DFT results

| Crystal | Symmetry | Theory | Result |
|---|---|---|---|
| UAgKCl₆ | P-31c | r2SCAN+U | Vzz(Cl) -4.32 ×10²¹ V/m²; ηQ(Cl) 0.34; absolute value of the nuclear quadrupole coupling constant of chlorine 8.53 MHz; maximum chlorine nuclear quadrupole resonance (NQR) frequency 4.35 MHz |
| K4Sr(CN2)3 | Im-3m | DFT (r2SCAN) | Vzz(K) 0.36 ×10²¹ V/m²; ηQ(K) 0.00; absolute value of the nuclear quadrupole coupling constant of potassium 0.528 MHz; maximum potassium nuclear quadrupole resonance (NQR) frequency 0.264 MHz; Vzz(Sr) 0.00 ×10²¹ V/m²; Vzz(C) -3.84 ×10²¹ V/m² |
| FeMn₃La₂Si₄ | P-4m2 | DFT (r2SCAN) | Vzz(La) 1.88 ×10²¹ V/m²; ηQ(La) 0.48; absolute value of the nuclear quadrupole coupling constant of lanthanum 9.35 MHz; maximum lanthanum nuclear quadrupole resonance (NQR) frequency 1.95 MHz; Vzz(Fe) 0.36 ×10²¹ V/m²; ηQ(Fe) 0.00 |
| Pd₁₂La₄P | I4mm | DFT (r2SCAN) | Vzz(La) -2.15 ×10²¹ V/m²; ηQ(La) 0.01; absolute value of the nuclear quadrupole coupling constant of lanthanum 10.7 MHz; maximum lanthanum nuclear quadrupole resonance (NQR) frequency 2.29 MHz |
| ReBa₃N₄ | Pmn2₁ | DFT (r2SCAN) | Vzz(Re) 15.3 ×10²¹ V/m²; ηQ(Re) 0.04; absolute value of the nuclear quadrupole coupling constant of rhenium 716 MHz; maximum rhenium nuclear quadrupole resonance (NQR) frequency 215 MHz |
| Sn₂NiY | Immm | DFT (r2SCAN) | Vzz(Ni) 1.70 ×10²¹ V/m²; ηQ(Ni) 0.80; absolute value of the nuclear quadrupole coupling constant of nickel 6.66 MHz; maximum nickel nuclear quadrupole resonance (NQR) frequency 3.67 MHz |
| jeremejevite Al₆B₅O₁₅F₃ | - | DFT (r2SCAN) | Vzz(Al) 0.73 ×10²¹ V/m²; ηQ(Al) 0.31; absolute value of the nuclear quadrupole coupling constant of aluminum 2.61 MHz; maximum aluminum nuclear quadrupole resonance (NQR) frequency 0.767 MHz; Vzz(F) -6.33 ×10²¹ V/m²; ηQ(F) 0.74 |
| NbHf₂Te₂ | I4/mmm | r2SCAN+rVV10 | Vzz(Hf) 4.69 ×10²¹ V/m²; ηQ(Hf) 0.00; absolute value of the nuclear quadrupole coupling constant of hafnium 382 MHz; maximum hafnium nuclear quadrupole resonance (NQR) frequency 81.9 MHz; Vzz(Nb) 9.96 ×10²¹ V/m²; ηQ(Nb) 0.00 |
| C₁₂H₂₃PSe | P-1 | r2SCAN+rVV10 | Vzz(P) 1.38 ×10²¹ V/m²; ηQ(P) 0.81; Vzz(Se) 49.2 ×10²¹ V/m²; ηQ(Se) 0.05 |
| Mo₃Y₂Ge₄ | Pnma | DFT (r2SCAN) | Vzz(Y) 2.51 ×10²¹ V/m²; ηQ(Y) 0.58 |
| NbIn₂Cl₆ | P2₁/c | r2SCAN+rVV10 | Vzz(In) 2.33 ×10²¹ V/m²; ηQ(In) 0.49; absolute value of the nuclear quadrupole coupling constant of indium 43.5 MHz; maximum indium nuclear quadrupole resonance (NQR) frequency 7.11 MHz; Vzz(Nb) 9.89 ×10²¹ V/m²; ηQ(Nb) 0.12 |
| Ba₃Sb₂O₆ | C2/m | DFT (r2SCAN) | Vzz(Sb) -34.2 ×10²¹ V/m²; ηQ(Sb) 0.03; absolute value of the nuclear quadrupole coupling constant of antimony 449 MHz; maximum antimony nuclear quadrupole resonance (NQR) frequency 135 MHz |
| AlAgSc₂ | P4/mmm | DFT (r2SCAN) | Vzz(Al) -1.58 ×10²¹ V/m²; ηQ(Al) 0.00; absolute value of the nuclear quadrupole coupling constant of aluminum 5.58 MHz; maximum aluminum nuclear quadrupole resonance (NQR) frequency 1.68 MHz |
| C₁₂H₈Br₂N₄Ni | Pnnm | r2SCAN+rVV10 | Vzz(Ni) -6.41 ×10²¹ V/m²; ηQ(Ni) 0.02; absolute value of the nuclear quadrupole coupling constant of nickel 25.1 MHz; maximum nickel nuclear quadrupole resonance (NQR) frequency 12.6 MHz; Vzz(Br) -19.5 ×10²¹ V/m²; ηQ(Br) 0.19 |
| BiSnK₂ | Pbcm | r2SCAN+rVV10 | Vzz(Sn) 12.0 ×10²¹ V/m²; ηQ(Sn) 0.67; Vzz(Bi) -70.0 ×10²¹ V/m²; ηQ(Bi) 0.37; absolute value of the nuclear quadrupole coupling constant of bismuth 714 MHz; maximum bismuth nuclear quadrupole resonance (NQR) frequency 118 MHz |
| RuPuAgO₆ | C2/c | r2SCAN+U | Vzz(Ag) -4.04 ×10²¹ V/m²; ηQ(Ag) 0.48; Vzz(Ru) -4.21 ×10²¹ V/m²; ηQ(Ru) 0.06; absolute value of the nuclear quadrupole coupling constant of ruthenium 46.9 MHz; maximum ruthenium nuclear quadrupole resonance (NQR) frequency 14.1 MHz |
| CdPtPd₂ | Cmmm | DFT (r2SCAN) | Vzz(Pd) 3.66 ×10²¹ V/m²; ηQ(Pd) 0.72; absolute value of the nuclear quadrupole coupling constant of palladium 58.4 MHz; maximum palladium nuclear quadrupole resonance (NQR) frequency 16.2 MHz; Vzz(Cd) 4.12 ×10²¹ V/m²; ηQ(Cd) 0.05 |
| Co₉MgY₂ | R3m | DFT (r2SCAN) | Vzz(Mg) 0.14 ×10²¹ V/m²; ηQ(Mg) 0.00; absolute value of the nuclear quadrupole coupling constant of magnesium 0.671 MHz; maximum magnesium nuclear quadrupole resonance (NQR) frequency 0.201 MHz |
| U₃O₇F | Amm2 | r2SCAN+U | Vzz(F) 6.18 ×10²¹ V/m²; ηQ(F) 0.05 |
| Sn₂MnSc₂ | C2/m | DFT (r2SCAN) | Vzz(Mn) 2.47 ×10²¹ V/m²; ηQ(Mn) 0.72; absolute value of the nuclear quadrupole coupling constant of manganese 19.7 MHz; maximum manganese nuclear quadrupole resonance (NQR) frequency 5.46 MHz |
| CuP₂S₆ | C2/c | DFT (r2SCAN) | Vzz(Cu) 4.69 ×10²¹ V/m²; ηQ(Cu) 0.05; absolute value of the nuclear quadrupole coupling constant of copper 25.0 MHz; maximum copper nuclear quadrupole resonance (NQR) frequency 12.5 MHz; Vzz(P) -3.59 ×10²¹ V/m²; ηQ(P) 0.75 |
| Cu₅YBa₂S₆ | C2/m | DFT (r2SCAN) | Vzz(Ba) -2.49 ×10²¹ V/m²; ηQ(Ba) 0.56; absolute value of the nuclear quadrupole coupling constant of barium 14.2 MHz; maximum barium nuclear quadrupole resonance (NQR) frequency 7.47 MHz; Vzz(Y) -1.45 ×10²¹ V/m²; ηQ(Y) 0.36 |
| Sr2MgNi3Sn4 | P-4m2 | DFT (r2SCAN) | Vzz(Sr) 2.65 ×10²¹ V/m²; ηQ(Sr) 0.28; absolute value of the nuclear quadrupole coupling constant of strontium 19.5 MHz; maximum strontium nuclear quadrupole resonance (NQR) frequency 3.24 MHz; Vzz(Mg) -0.26 ×10²¹ V/m²; ηQ(Mg) 0.00 |
| Fe3Co4Ge | P4/mmm | DFT (r2SCAN) | Vzz(Co) 0.55 ×10²¹ V/m²; ηQ(Co) 0.69; absolute value of the nuclear quadrupole coupling constant of cobalt 5.56 MHz; maximum cobalt nuclear quadrupole resonance (NQR) frequency 1.13 MHz; Vzz(Ge) 0.77 ×10²¹ V/m²; ηQ(Ge) 0.00 |